We ran r2SCAN meta-GGA on La6Mg22Al in Fm-3m and found that its nearest-neighbour spacing d(Mg–Mg) is 2.97 Å, its minimum magnesium–aluminum bond distance d_min is 3.00 Å and its minimum lanthanum–magnesium bond distance d_min is 3.56 Å.
When Nd2USe5 in Pnma is calculated with r2SCAN+rVV10, the average QTAIM charge of Nd is 1.88 e, the average QTAIM charge of U is 1.98 e and the average QTAIM charge of Se is -1.15 e.